{"formula": "Cu3Au2Zn8", "sg": "Cmmm", "xc": "r2SCAN", "width of hyperbolic range [eV]": 0.00, "mean interband ε2 from 800 to 2500 nm": 56}
{"formula": "AgIn3Bi2", "sg": "Cmcm", "xc": "r2SCAN+rVV10", "width of hyperbolic range [eV]": 0.00, "mean interband ε2 from 800 to 2500 nm": 67}
{"formula": "Ag8GaAl4", "sg": "Amm2", "xc": "r2SCAN", "width of hyperbolic range [eV]": 0.00, "mean interband ε2 from 800 to 2500 nm": 50}
{"formula": "Zr4PdAs", "sg": "P4/mcc", "xc": "r2SCAN", "width of hyperbolic range [eV]": 0.00, "mean interband ε2 from 800 to 2500 nm": 48}
{"formula": "ThPa2Fe", "sg": "Cmcm", "xc": "r2SCAN", "width of hyperbolic range [eV]": 0.00, "mean interband ε2 from 800 to 2500 nm": 77}
{"formula": "Nb12ZnSn3", "sg": "Pmmm", "xc": "r2SCAN", "width of hyperbolic range [eV]": 0.00, "mean interband ε2 from 800 to 2500 nm": 48}
{"formula": "ZrAgB", "sg": "P-3m1", "xc": "r2SCAN", "width of hyperbolic range [eV]": 0.00, "mean interband ε2 from 800 to 2500 nm": 50}
{"formula": "La12ZnSi5", "sg": "Immm", "xc": "r2SCAN", "width of hyperbolic range [eV]": 0.00, "mean interband ε2 from 800 to 2500 nm": 42}